With r²SCAN+rVV10, we obtain for C16H8Cl2N2O2S2 [P-1] an average QTAIM atomic volume of C of 9.2 Å³, an average QTAIM atomic volume of H of 5.4 Å³, an average QTAIM atomic volume of O of 15.8 Å³, an average QTAIM atomic volume of N of 13.1 Å³, an average QTAIM atomic volume of S of 22.9 Å³ and an average QTAIM atomic volume of Cl of 29.6 Å³.
With HSE06, we obtain for N2SSnZr4 [P-6m2] a calculated E_gap of 0.00 eV.
With r2SCAN, we obtain for NaSr4B3N6 [Im-3m] a Hill shear modulus of 44.00 GPa, a modulus of elasticity (Hill average) of 111.3 GPa, a C11 of 159.5 GPa, a C12 of 38.78 GPa, a C44 of 35.53 GPa and a Poisson's ratio (Voigt–Reuss–Hill average) of 0.265.
Calculations on As3Cd4K [R-3m] with r²SCAN+rVV10 yield a second-order elastic constant C11 of 87.9 GPa, a second-order elastic constant C12 of 36.8 GPa, a second-order elastic constant C13 of 21.4 GPa, a second-order elastic constant C33 of 53.8 GPa, a second-order elastic constant C44 of 19.4 GPa and a second-order elastic constant C14 of 3.7 GPa.
Calculations on CaGe2O5 [P-1] (+2% biaxial strain in the (100) plane) with rigid-ion Morse (force field) yield a softest optical mode frequency at q = 0 (negative if unstable) of 81.92 cm⁻¹.
With HSE06 + spin-orbit coupling, we obtain for holes in sodalite-type Al6Ca4O13 (remark: The holes are so heavy that they may hop rather than move in bands, which the calculation assumes) a maximum PF/τ at room temperature of 1.1 ×10¹⁰ W/(m K² s), a maximum PF/τ at 600 K of 1.4 ×10¹⁰ W/(m K² s) and a maximum PF/τ at 900 K of 2.6 ×10¹⁰ W/(m K² s).
With r2SCAN, we obtain for Ga3PtSc4 [P4/mmm] a ħω_p of 3.43 eV, a vF,rms of 4.96 ×10⁵ m/s, a ρ0 × λ of 21.8 ×10⁻¹⁶ Ω m², a lowest Drude plasma frequency of 2.42 eV, a max. plasma freq. of 3.84 eV and an electrical resistivity times electron mean free path (ρ·λ) for transport along the best axis of 17.9 ×10⁻¹⁶ Ω m².
Calculations on the (0001) surface of LiMg4Os2H13 [P63/mmc] (ending in MgH3 over Os) with r2SCAN yield a mean in-plane tensile surface stress of 0.7 N/m.
With r2SCAN, we obtain for B2MgO6Pb2 [C2/m] a ΔHf of -2.22 eV per atom.
With SCAN+rVV10, we obtain for KNaF2 [R-3m] a ΔHf of -2.63 eV per atom.
Calculations on SrLaIn6 [P4/mmm] with r2SCAN yield a Sr-site Vzz of 0.19 ×10²¹ V/m², a ηQ(Sr) of 0.00, an absolute value of eQV_zz/h at the strontium nucleus of 1.39 MHz, a highest ν_NQR(Sr) of 0.231 MHz, a La-site Vzz of -0.74 ×10²¹ V/m² and a ηQ(La) of 0.00.
With r²SCAN+rVV10 shifted to the HSE06 gap, we obtain for Cl4I2K2Os [C2/m] a n(589 nm) at 26° from c of 1.85, a n (E ∥ b, λ = 589 nm) of 2.01 and a refractive index at 589 nm for light polarized at 61° to a of 2.16.
Calculations on GeSe3TeZr [Cmc2_1] (at 300 K) with r²SCAN+rVV10 yield an ω at 50% κph accumulation of 38 cm⁻¹ and an ω at 90% κph accumulation of 87 cm⁻¹.
Calculations on Br5CsNa4 [C2/m] with r²SCAN+rVV10 shifted to the HSE06 gap yield a long-wavelength index of refraction of 1.67, a clamped-ion dielectric permittivity ε(∞) of 2.79, a refractive index at a wavelength of 589 nm of 1.70, a long-wavelength refractive-index anisotropy of 0.015, a Δn at 589 nm of 0.017 and a reciprocal dispersive power of 36.
With r2SCAN, we obtain for Ba3Mg3CdAu4 [Cm] a near-Fermi-level density of states (DOS, window half-width ≈ 0.4 eV) of 0.524 states/eV per atom and an excess enthalpy over a mechanical mixture of Immm Ba3Mg4Au4 and Immm Ba3Cd4Au4 of -6.185 meV/atom.
Calculations on a S interstitial (S_i) in Mg2S3Sr [P-3m1] (in the growth that favours it most) with r²SCAN with HSE06 band edges yield a formation energy (EF = Eg/2) of 0.95 eV.
Calculations on MgZr2Ni2 [P4/mbm] with r2SCAN yield a Zr 4d projected DOS at the Fermi level (states/eV per Zr atom) of 0.95 and a Ni 3d projected DOS at the Fermi level (states/eV per Ni atom) of 0.30.
Calculations on Ir2NiZn [C2/m] with r2SCAN yield a site-projected magnetic moment of Ni of 0.78 μB and a site-projected magnetic moment of Ir of 0.27 μB.
With HSE06, we obtain for Ga2La2O2SSe3 [Pmc2_1] a softest optical mode frequency at q = 0 (negative if unstable) of 55.10 cm⁻¹.
With r2SCAN, we obtain for the (211) Mo4Ta surface [I4/m] an electron work function of 4.55 eV.
Calculations on BiPtTe [Pmn2_1] with r²SCAN+rVV10 yield an absorption cross section per unit volume of a small sphere in water from 400 to 700 nm of 13 μm²/μm³ and an absorption cross section per unit volume of a small sphere in water from 700 to 1350 nm of 5.4 μm²/μm³.
With r2SCAN, we obtain for AsNiTa [Pnma] a ρ_calc of 12.41 g/cm³, a decomposition energy (negative if stable) of 36 meV/atom, a cohesive energy of 5.61 eV per atom and an electronic density of states at the Fermi level N(EF) of 0.12 per eV per atom.
With r²SCAN+rVV10, we obtain for BaCsMnS4 [P2_1/m] a calculated E_gap of 0.71 eV.
Calculations on Ga3Mg3Pd2Ru [P-62m] with r2SCAN (remark: metallic, and in good metals electrons carry most of the heat) yield a Pugh ratio (K/G) of 2.49, a longitudinal wave velocity of 4.87 km s⁻¹, a vt of 2.49 km s⁻¹, a mean acoustic wave velocity of 2.79 km s⁻¹, a Debye temperature θD of 329 K and a theoretical minimum κL of 0.86 W m-1 K-1.